DFT results

- tetragonal Ga1 O4 Ta1 (space group I41md): r2SCAN (remark: no self-trapped carrier was found) electron self-trapping energy 0.00 eV
- zircon (ZrSiO4): r2SCAN electron self-trapping energy 0.57 eV, electron self-trapping energy at a metal or metalloid site 0.57 eV